Computed values

Cu2Ca2AsSb in Pmma was studied in r²SCAN, where its unit cell volume equals 260.8 Å³ and its number of formula units Z equals 2.

Within r²SCAN, Ta2CN in P63/mmc is found to have a unit cell volume of 87.36 Å³ and a number of atoms in the cell of 8.

Within SevenNet-l3i5+D3(BJ) (machine-learned potential), Zn2Be2Te3S in Pm is found to have a unit cell volume of 181.9 Å³ and a number of formula units Z of 1.

BiSnAsTe in P3m1 was studied in r2SCAN+rVV10, where its unit cell volume equals 126.2 Å³, its number of formula units Z equals 1 and its volume per atom equals 31.56 Å³.

CsRbS2 in Pmc21 was studied in PBEsol, where its unit cell volume equals 250.8 Å³, its number of formula units Z equals 2 and its volume per atom equals 31.35 Å³.

Mg5Be2S4Se3 in R3m was studied in PBEsol, where its unit cell volume (hexagonal axes) equals 900.5 Å³ and its number of formula units Z equals 3.

NbFeSr2O6 in P4/mmm was studied in PET-OMat-S (machine-learned potential), where its unit cell volume equals 131.5 Å³ and its number of formula units Z equals 1.

rock-salt GeSe was studied in rev-vdW-DF2, where its unit cell volume (8 atoms) equals 179.3 Å³.

In4N3P in Cm was studied in PBEsol, where its unit cell volume (32 atoms) equals 564.9 Å³ and its volume per atom equals 17.65 Å³.

InZrN2 in P4/mmm was studied in PBE, where its unit cell volume equals 51.50 Å³ and its number of formula units Z equals 1.

Within PET-OMat-S+D3(BJ) (machine-learned potential), In3Ru in P42/mnm is found to have a unit cell volume (Z = 4) of 357.7 Å³.

Within HSE06, Si7C in Amm2 is found to have a unit cell volume (Z = 2) of 277.8 Å³.

In4AuIrSr2 in Pm was studied in r²SCAN, where its unit cell volume equals 200.1 Å³ and its number of atoms in the cell equals 8.

Within SevenNet-0 (machine-learned potential), Lu2Ge2O7 in C2/m is found to have a unit cell volume (Z = 2) of 303.5 Å³.

ZrNiCu2 in Pmmn was studied in r²SCAN, where its unit cell volume (Z = 2) equals 109.6 Å³.

Within r2SCAN+rVV10, Sn3Bi2Te6 in R-3m is found to have a unit cell volume (hexagonal axes) of 1101 Å³ and a number of formula units Z of 3.

Bi6TiO16P2 in C2 was studied in r2SCAN+rVV10, where its unit cell volume (50 atoms) equals 674.0 Å³ and its volume per atom equals 13.48 Å³.

CsK2F3 in P-3m1 was studied in PET-MAD-S 1.6+D3(BJ) (machine-learned potential), where its unit cell volume (Z = 1) equals 126.0 Å³ and its volume per atom equals 20.99 Å³.

CoPd2PtSe6 in R-3 was studied in PET-OMat-S (machine-learned potential), where its unit cell volume (hexagonal axes) equals 599.5 Å³ and its number of atoms in the cell equals 30.

CsNaCd8As6 in Pmmm was studied in MACE-MPA-0 (machine-learned potential), where its unit cell volume equals 444.8 Å³, its number of formula units Z equals 1 and its volume per atom equals 27.80 Å³.

Within r²SCAN, In4HgSb4S in R3m is found to have a unit cell volume (hexagonal axes, 30 atoms) of 1008 Å³.

Within PET-MAD-S 1.6 (machine-learned potential), Al2PAs in P3m1 is found to have a unit cell volume of 86.92 Å³, a number of formula units Z of 1 and a volume per atom of 21.73 Å³.

Au2GaSb in R-3m was studied in MS-B86bl, where its unit cell volume (hexagonal axes, 12 atoms) equals 246.1 Å³.

Pt2La2O7 in Fd-3m was studied in r2SCANh, where its unit cell volume (Z = 8) equals 1160 Å³.